{"formula": "MoO5P", "sg": "P4/n", "xc": "r²SCAN+U+rVV10 shifted to the HSE06 gap", "refractive index n (λ → ∞)": 2.05, "high-frequency dielectric constant": 4.19, "refractive index at 589 nm": 2.12, "optical birefringence (λ → ∞)": 0.127, "birefringence at 589 nm": 0.118, "Abbe coefficient": 14}
{"formula": "CuY3O5", "sg": "P2_1/m", "xc": "r2SCAN", "volume per atom [Å3/atom]": 15}
{"formula": "Cr8Fe3CuS16", "sg": "P-4m2", "xc": "r2SCAN", "magnetic moment per atom [μB per atom]": 0.4}
{"formula": "Sr3Bi2", "sg": "P-3m1", "xc": "HSE06", "calculated energy band gap [eV]": 0.6}